Bi12 Ir4 Sr1 in Im-3, no. 204 by r2SCAN+rVV10 -> incompressibility 87 GPa
Al1 Co2 Ga1 Mn2 Ti2 in P-4m2, no. 115 by HSE06 -> highest spin magnetic moment among all atomic sites 3.857 μB
C4H6CaN6O8P2 in P21/c by r2SCAN+rVV10 -> elastic shear modulus 14.5 GPa, E-modulus 35.4 GPa, lateral contraction ratio ν 0.22, D_calc 2.03 g/cm^3, bulk modulus B 18.9 GPa, elastic anisotropy (universal index) 4.2
Al1 Fe1 Ir1 Ru1 in F-43m, no. 216 by r2SCAN -> atomic volume 13 Å³ per atom
Cd1 O1 Sr1 Te1 in Cmc21, no. 36 by r2SCAN -> atomic volume 26 Å³ per atom
Np1 O2 Se2 Th1 in Imma, no. 74 by PBEsol -> mean separation ⟨d⟩ between thorium and its 4 closest neighbors 2.390 Å
Cd4 Mg1 Se2 Te3 (11-20) surface in R3m, no. 160, 8.9 Å film by SCAN -> calculated minimum direct band gap 1.788 eV
Pa1 S8 Sb3 Tl3 in R-3m, no. 166 by r2SCAN+rVV10 -> partial DOS of S 3p states at EF per eV and S atom 0.003
Co1 Sc1 Sn2 in Cmcm, no. 63 by r2SCAN -> magnitude of the Co quadrupole coupling constant 40.1 MHz, highest pure quadrupole resonance frequency of cobalt 7.71 MHz, EFG Vzz (Sn) 14.3 ×10²¹ V/m², EFG asymmetry (Sn) 0.41
Hg2 K6 O1 in Fm-3m, no. 225 by r2SCAN -> 450 nm reflectance 11 %, 550 nm reflectance 55 %, 633 nm reflectance 70 %, 650 nm reflectance 72 %
Al1 La1 Pd2 Zn1 in P4/nmm, no. 129 by r2SCAN -> elastic shear modulus 16.7 GPa, E-modulus 47.5 GPa, lateral contraction ratio ν 0.42, D_calc 7.53 g/cm^3, bulk modulus B 99.2 GPa, elastic anisotropy (universal index) 1.0
Sr2ScNbO6 in P21/c by r2SCAN -> atomic volume 13 Å³ per atom
As1 Br1 Cl6 Cu1 in P1, no. 1 by r2SCAN+U+rVV10 -> magnitude of the As quadrupole coupling constant 122 MHz, highest pure quadrupole resonance frequency of arsenic 64.6 MHz, EFG Vzz (Br) 130 ×10²¹ V/m², EFG asymmetry (Br) 0.01, magnitude of the Br quadrupole coupling constant 968 MHz, highest pure quadrupole resonance frequency of bromine 484 MHz
bilayer of AlOCl by r2SCAN+rVV10 -> interfacial work of separation 0.231 J m⁻², shear stiffness per unit area 18.7 GPa/nm, van der Waals gap (nucleus to nucleus) 2.811 Å
Cu2 F9 In1 Rb3 in C2/m, no. 12 by r2SCAN+U -> EFG Vzz (Cu) 13.5 ×10²¹ V/m², EFG asymmetry (Cu) 0.01, magnitude of the Cu quadrupole coupling constant 71.6 MHz, highest pure quadrupole resonance frequency of copper 35.8 MHz, EFG Vzz (In) 2.80 ×10²¹ V/m², EFG asymmetry (In) 0.21
O3 Sr2 Zn1 in Pnma, no. 62 by r2SCAN+D3(BJ) -> hole effective mass mh* harmonically averaged over directions 1.249 m_0
Ni7 Sc1 in P-6m2, no. 187 by r2SCAN -> width of the energy range where the principal components of Re ε differ in sign 0.00 eV, mean imaginary part of the interband dielectric function from 800 to 2500 nm 54
HfTi3N2 in Amm2 by r2SCAN -> atomic volume 13 Å³ per atom
Sr2CuTeO6 in I4/m by r2SCAN -> magnitude of the Cu quadrupole coupling constant 90.5 MHz, highest pure quadrupole resonance frequency of copper 45.2 MHz, EFG Vzz (Te) -8.41 ×10²¹ V/m², EFG asymmetry (Te) 0.01
Au1 Cu1 Sn2 in P1, no. 1 by PBEsol -> electronic DOS in a window of about ±0.4 eV centered on the Fermi energy 0.367 states/eV per atom
C17H16N2O4S in P-1, no. 2 by r2SCAN+rVV10 -> energy separation ΔE to the next valence band 0.12 eV
Br1 H1 O1 Sn1 in C2/m, no. 12 by r2SCAN+rVV10 -> total magnetic moment per atom 0.0 μB per atom
amorphous Zn53Ga39Sn8 oxide by r2SCAN+rVV10 (remark: a learned potential made the glass) -> Cahill-Pohl minimum thermal conductivity at 300 K 0.98 W m⁻¹ K⁻¹, Cahill–Pohl κ_min(T → ∞) 1.1 W m⁻¹ K⁻¹, speed of sound (longitudinal) 5.20 km/s, transverse sound velocity vt 2.65 km/s
Mn4FeC2 in C2 by r2SCAN -> ρλ along the worst axis 33.4 ×10⁻¹⁶ Ω m², degree of transport spin polarisation -1 %